Q: What does DFT (r2SCAN) give for CoPd2Se2 (space group Ibam)?
A: The unit-cell volume (20 atoms) is 320.2 Å³.

Q: What does DFT (PBEsol) give for As₂Co₂La (space group I4/mmm)?
A: The unit-cell volume is 166.0 Å³, the number of formula units Z is 2 and the volume per atom is 16.60 Å³.

Task: estimate the DFT (r2SCAN) result for LaCuIn (space group P63/mmc) (remark: doubtful: it relaxed to a cell whose proportions differ from the given one's by over 8%).
Answer: unit-cell volume 148.6 Å³ and number of formula units Z 2

Task: estimate the r2SCAN+rVV10 result for Hg₄MgSe₅ (space group P3m1).
Answer: unit-cell volume 568.6 Å³ and number of formula units Z 2

Task: estimate the r2SCAN+rVV10 result for Cl₄RbTl (space group I4₁/a).
Answer: unit-cell volume 762.0 Å³, number of atoms in the cell 24 and volume per atom 31.75 Å³

Task: estimate the PET-OMat-S (machine-learned potential) result for Al3PAs2 (space group Imm2).
Answer: unit-cell volume 271.2 Å³ and number of atoms in the cell 12

Q: What does r2SCAN+rVV10 give for Br₆KTl₃ (space group P2₁/c)?
A: The unit-cell volume is 673.8 Å³ and the number of atoms in the cell is 20.

Task: estimate the DFT (PBEsol) result for Ge₄MoNi₂Zr (space group P4mm).
Answer: unit-cell volume 118.5 Å³ and number of atoms in the cell 8

Q: What does DFT (r2SCAN) give for Al₃Ti₆W (space group P2₁/m)?
A: The unit-cell volume is 328.0 Å³, the number of formula units Z is 2 and the volume per atom is 16.40 Å³.

Q: What does revTPSS give for Ir3Cu (space group Pm-3m)?
A: The unit-cell volume is 54.08 Å³, the number of formula units Z is 1 and the volume per atom is 13.52 Å³.

Q: What does HSEsol give for WZn7 (space group Fm-3m)?
A: The unit-cell volume is 454.7 Å³, the number of formula units Z is 4 and the volume per atom is 14.21 Å³.

Q: What does DFT (r2SCAN) give for Cu₂PrSi (space group Cmcm)?
A: The unit-cell volume is 290.4 Å³ and the number of formula units Z is 4.

Task: estimate the hybrid DFT (HSE06) result for Pb₄SSe₂Te (space group P4/mmm).
Answer: unit-cell volume 240.9 Å³ and number of formula units Z 1

Task: estimate the GFN1-xTB (tight binding) result for C₃Ge₄Si (space group P3m1).
Answer: unit-cell volume 124.2 Å³ and number of formula units Z 1

Q: What does hybrid DFT (HSE06) give for Sr2Si3O8 (space group P21/c)?
A: The unit-cell volume is 746.7 Å³ and the number of formula units Z is 4.

Task: estimate the EAM (force field) result for D019 WCo3 (space group P63/mmc).
Answer: unit-cell volume 97.14 Å³ and number of formula units Z 2